Crystal & Space group & Method & Volume of the unit cell [Å³] & Number of atoms in the cell \\
\hline
Al1 Mo1 & P6$_{3}$/mmc & PBEsol & 60.91 & 4 \\